When FrBaF3 (space group R3c) is calculated with PBEsol, the bulk modulus is 33 GPa. We ran r2SCAN on LaYInAl (space group P4mm, #99) and found that its bulk modulus is 57 GPa. We ran r2SCAN+rVV10 on LaYAu2Bi4 (space group P4mm) and found that its average Bader charge of La is 1.47 e, its average Bader charge of Y is 1.69 e, its average Bader charge of Au is -0.77 e and its average Bader charge of Bi is -0.40 e. We ran r2SCAN+rVV10 on BaSr$_{2}$I$_{6}$ (space group C2/m, #12) and found that its n(Ba 5p) per atom summed over filled states is 6.0, its barium 5p band centre (filled states only, valence band top at zero) is -12.15 eV, its n(I 5p) per atom summed over filled states is 5.7 and its iodine 5p band centre (filled states only, valence band top at zero) is -1.16 eV. When BaAu$_{2}$Sb$_{2}$ (space group P4/nmm, #129) is calculated with r2SCAN+rVV10, the n(Sb 5p) per atom summed over filled states is 3.9 and the centre of gravity of the occupied Sb 5p states with respect to the Fermi energy is -3.31 eV. When magnesium-site cobalt in MgAl$_{2}$TiO$_{6}$ (space group R3, #146) is calculated with r2SCAN with HSE06 band edges, the (+3/+2) triple donor level below the conduction band is 4.82 eV, the (+2/+1) double donor level above the valence band is 1.22 eV, the (+2/+1) double donor level below the conduction band is 4.02 eV, the (+1/0) donor level above the valence band is 2.49 eV and the (+1/0) donor level below the conduction band is 2.75 eV. When Hf2SnS2Se4 (space group P3m1) (at 3 GPa) is calculated with HSE06+D3, the average electron effective mass is 0.41 mₑ. We ran r2SCAN+rVV10 on the (11$\bar{1}$) surface plane of SrAs$_{3}$ (space group C2/m, #12) (terminated by As over As and Sr) and found that its As surface-atom displacement along the outward normal, referenced to the slab center is 0.00 Å.